{"formula": "MnPtO4", "sg": "I41md", "xc": "HSE06", "calculated direct band gap [eV]": 1.57}
{"formula": "LiCuCO₃", "sg": "Ibca, No. 73", "xc": "HSE06", "calculated direct band gap [eV]": 4.33, "density ρ [g/cm^3]": 3.26, "decomposition energy (negative if stable) [meV/atom]": 50}
{"formula": "olivine-type Mn₂SiS₄", "xc": "HSE06", "calculated direct band gap [eV]": 2.52}
{"formula": "AgHfGe₂O₇", "sg": "C2, No. 5", "xc": "HSE06", "calculated direct band gap [eV]": 2.21, "calculated band-gap energy (incl. SOC) [eV]": 2.04}
{"formula": "RuAs₄ (ruthenium arsenide)", "sg": "P2₁/c, No. 14", "xc": "HSE06", "calculated direct band gap [eV]": 0.95}
{"formula": "TlNb(PO₄)₂", "sg": "C2/m, No. 12", "xc": "HSE06", "calculated direct band gap [eV]": 3.80, "calculated band-gap energy (incl. SOC) [eV]": 3.74, "calculated smallest direct gap including spin–orbit coupling (SOC) [eV]": 3.80}
{"formula": "Ba₂Sr₂As₂O", "sg": "I4/mmm, No. 139", "xc": "HSE06", "calculated direct band gap [eV]": 1.19, "calculated band-gap energy (incl. SOC) [eV]": 1.07, "calculated smallest direct gap including spin–orbit coupling (SOC) [eV]": 1.07}
{"formula": "BaCaMnTe₃ (barium calcium manganese telluride)", "sg": "Cmcm, No. 63", "xc": "r2SCAN+rVV10", "calculated direct band gap [eV]": 1.71, "calculated band-gap energy (incl. SOC) [eV]": 1.37}
{"formula": "C₁₂H₁₆FeN₆O₂S₂", "sg": "P-1, No. 2", "xc": "HSE06", "calculated direct band gap [eV]": 2.47, "calculated band-gap energy (incl. SOC) [eV]": 2.44}
{"formula": "RbCa₂GaO₄ (rubidium calcium gallium oxide)", "sg": "Cmcm, No. 63", "xc": "HSE06", "calculated direct band gap [eV]": 4.55, "calculated band-gap energy (incl. SOC) [eV]": 4.51}
{"formula": "barite (BaSO₄)", "xc": "HSE06", "calculated direct band gap [eV]": 8.17, "calculated band-gap energy (incl. SOC) [eV]": 8.12}
{"formula": "MgCoF4", "sg": "I-42m", "xc": "HSE06", "calculated direct band gap [eV]": 5.53}
{"formula": "C₁₄H₁₁Cl₂NO", "sg": "Cc, No. 9", "xc": "HSE06", "calculated direct band gap [eV]": 4.52, "calculated band-gap energy (incl. SOC) [eV]": 4.44}
{"formula": "LaPuO₂Te", "sg": "I4mm, No. 107", "xc": "HSE06", "calculated direct band gap [eV]": 2.39}
{"formula": "Dy₅C₂Br₉", "sg": "P2₁/c, No. 14", "xc": "HSE06", "remark": "4f levels left out", "calculated direct band gap [eV]": 1.35}
{"formula": "KTlMnBr4", "sg": "P21/m", "xc": "HSE06", "calculated direct band gap [eV]": 4.69, "calculated band-gap energy (incl. SOC) [eV]": 4.33}